{"compound": "CsMoH2Cl8", "space_group": "P-1, no. 2", "method": "r²SCAN+U+rVV10", "hull distance [meV/atom]": 7, "mass per unit volume [g/cc]": 2.90}
{"compound": "NH4BPO4F", "space_group": "P2_13, no. 198", "system": "conduction electrons", "method": "HSE06 + spin-orbit coupling", "maximum power factor divided by relaxation time at 300 K [×10¹⁰ W/(m K² s)]": 3.1, "maximum power factor divided by relaxation time at 600 K [×10¹⁰ W/(m K² s)]": 8.8, "maximum power factor divided by relaxation time at 900 K [×10¹⁰ W/(m K² s)]": 16}
{"compound": "K2LiGeBr5", "space_group": "Cmc2_1, no. 36", "method": "r²SCAN+rVV10", "electron effective mass along a [mₑ]": 0.27, "electron effective mass along the c axis [mₑ]": 1.5}
{"compound": "Mg30MnVO32", "space_group": "P4/mmm, no. 123", "method": "HSE", "size of the largest magnetic moment inside any manganese atomic sphere [μ_B]": 4.21, "size of the largest magnetic moment inside any vanadium atomic sphere [μ_B]": 2.23}
{"compound": "SnPo", "space_group": "R3m, no. 160", "method": "r²SCAN+rVV10", "K_0 [GPa]": 33}
{"compound": "CuCNSe", "space_group": "P6_3mc, no. 186", "method": "HSE06+BSE", "reflectance R at λ = 589 nm [%]": 17.40, "refractive index n (λ = 589 nm)": 2.431}
{"compound": "Ti2SbSe2", "space_group": "R-3m, no. 166", "method": "r²SCAN+rVV10", "titanium electric field gradient (V_zz) [×10²¹ V/m²]": -0.66, "EFG asymmetry (Ti)": 0.00, "modulus of the titanium nuclear quadrupole coupling e²Qq/h [MHz]": 3.96, "maximum titanium nuclear quadrupole resonance (NQR) frequency [MHz]": 0.848, "antimony electric field gradient (V_zz) [×10²¹ V/m²]": -14.9, "EFG asymmetry (Sb)": 0.00}
{"compound": "ordered Sr0.5Ca0.5PbTe2", "space_group": "Imma, no. 74", "system": "ordering with Imma symmetry, 46% of pairs unlike", "method": "GGA-PBEsol", "formation enthalpy [eV atom⁻¹]": -0.99}